{"formula": "YAlC", "sg": "No. 63", "xc": "HSE06+SOC", "σ/τ (undoped, 300 K) [×10¹⁸ per Ω m s]": 170, "σ/τ (undoped, 600 K) [×10¹⁸ per Ω m s]": 160, "σ/τ (undoped, 900 K) [×10¹⁸ per Ω m s]": 160}
{"formula": "Hf8C3N3S2", "sg": "No. 164", "xc": "r²SCAN", "real part of the dielectric function at 633 nm": -6.7, "ε2 at 633 nm": 18}
{"formula": "RuSeS", "sg": "No. 198", "xc": "HSE", "heat of formation [eV atom⁻¹]": -0.7}
{"formula": "Ca2CrVO7", "sg": "No. 8", "xc": "r2SCAN+U", "heat of formation [eV atom⁻¹]": -2.7}
{"formula": "Ti6GeSi2", "sg": "No. 189", "xc": "r²SCAN", "D(EF) [per eV per atom]": 0.57}
{"formula": "holmium digallide (HoGa2)", "sg": "No. 191", "xc": "r²SCAN", "imaginary part of the dielectric constant due to interband transitions at 3 eV": 14, "imaginary part of the dielectric constant due to interband transitions at 5 eV": 10}
{"formula": "BaCuScS3", "sg": "No. 63", "xc": "HSE06+SOC", "intrinsic Seebeck coefficient at 900 K [μV K⁻¹]": -228}
{"formula": "LaAgMgIn4", "sg": "No. 123", "xc": "HSE", "heat of formation [eV atom⁻¹]": -0.3}
{"formula": "Y4IrAg3", "sg": "No. 166", "xc": "r²SCAN", "incompressibility [GPa]": 84}
{"formula": "Eu2SiO4", "sg": "P21/c", "xc": "r²SCAN", "modulus of rigidity (G) [GPa]": 48, "E-modulus [GPa]": 122}
{"formula": "half-Heusler HfIrAs", "xc": "r²SCAN", "incompressibility [GPa]": 175}
{"formula": "FeCoGaAl", "sg": "No. 47", "xc": "r²SCAN", "unscreened plasma energy of the conduction electrons [eV]": 4.21, "lowest principal unscreened plasma frequency [eV]": 3.95, "energy of the lowest plasmon mode [eV]": 18.97, "absorptance averaged over the solar spectrum in the opaque limit [%]": 48, "visible light transmission (VLT) through a 10 nm film [%]": 31, "hyperbolic bandwidth [eV]": 0.00}
{"formula": "Ba2BiTaO6", "sg": "No. 12", "case": "+2% biaxial strain in the (100) plane", "xc": "GGA-PBEsol", "lowest zone-centre optic mode frequency (negative when imaginary) [cm⁻¹]": -33.43, "mean high-frequency relative permittivity": 5.706, "zero-frequency electronic refractive index (directional average)": 2.389}
{"formula": "BaAg2HfSeS3", "sg": "No. 1", "xc": "GGA-PBEsol", "heat of formation [eV atom⁻¹]": -1.1}
{"formula": "CuAu(101) coating on Mo-ended MoB2(0001)", "xc": "r2SCAN+rVV10", "work of interfacial separation per unit area [J/m²]": 3.52, "equilibrium contact angle [degrees]": 0, "interfacial separation [Å]": 2.25}
{"formula": "ZrTiSb", "sg": "P4/nmm", "xc": "HSE", "heat of formation [eV atom⁻¹]": -0.8}
{"formula": "CaMgAg", "sg": "No. 62", "xc": "r²SCAN", "relative change in cell parameter a (%) for a relative volume change of 1%": 0.41, "percent change in lattice parameter b per 1% change in volume": 0.23, "percentage change in lattice constant c for a volume change of 1%": 0.36}
{"formula": "Hf3Pd2CuZn3", "sg": "No. 189", "xc": "r²SCAN", "hafnium 5d occupation number per atom": 3.2, "centre of gravity of the occupied Hf 5d states with respect to the Fermi energy [eV]": -2.44, "palladium 4d occupation number per atom": 9.2, "centre of gravity of the occupied Pd 4d states with respect to the Fermi energy [eV]": -4.26, "copper 3d occupation number per atom": 9.7, "centre of gravity of the occupied Cu 3d states with respect to the Fermi energy [eV]": -3.36}
{"formula": "CsPO2N2H4", "sg": "No. 96", "xc": "r²SCAN", "remark": "signs depend on the cell's orientation", "linear EO (Pockels) coefficient r41 [pm/V]": 0.06}
{"formula": "Mo5Ge3", "sg": "I4/mcm", "case": "(100) surface, ending in Mo over Ge", "xc": "r²SCAN", "E_vac − EF [eV]": 4.0}
{"formula": "BP(001) covered by RhSi", "xc": "r2SCAN with HSE06 band edges", "remark": "this method failed a lab check: a barrier's change between two contacts on one III–V crystal; this method failed a lab check: a barrier's change between two nitrides or other such compounds on Si or Ge", "n-type Schottky barrier height [eV]": 1.31, "p-type Schottky barrier height [eV]": 0.63}
{"formula": "Ti2CN", "sg": "No. 123", "xc": "r²SCAN", "colour parameter L*": 63, "CIELAB a*": 2, "b* value": -6, "C*ab": 6}
{"formula": "Y2OS", "sg": "No. 129", "xc": "r²SCAN", "yttrium 4d occupation number per atom": 1.7, "centre of gravity of the occupied Y 4d states with respect to the Fermi energy [eV]": -3.38, "oxygen 2p occupation number per atom": 4.9, "centre of gravity of the occupied O 2p states with respect to the Fermi energy [eV]": -5.29, "sulfur 3p occupation number per atom": 4.6, "centre of gravity of the occupied S 3p states with respect to the Fermi energy [eV]": -5.24}
{"formula": "Ag2CuPTe4", "sg": "No. 82", "case": "n-type conduction", "xc": "r2SCAN+SOC", "remark": "The undoped crystal's own electrons and holes change the coefficient by 10 μV/K or more up to 10¹⁹ per cm³ at 300 K, up to 10²⁰ at 600 K and up to 10²⁰ at 900 K, and the second set's often at heavier doping and lower temperature too. Those values, of which some even have their sign reversed, hang on the overlap, and on giving electrons and holes the same relaxation time. r2SCAN can close a real gap. HSE06 gives these bands a gap of 0.37 eV", "Seebeck coefficient (1e+18 cm⁻³ doping, 300 K) [μV K⁻¹]": -5, "Seebeck coefficient (1e+19 cm⁻³ doping, 300 K) [μV K⁻¹]": -40, "Seebeck coefficient (1e+20 cm⁻³ doping, 300 K) [μV K⁻¹]": -79, "Seebeck coefficient (1e+21 cm⁻³ doping, 300 K) [μV K⁻¹]": -41}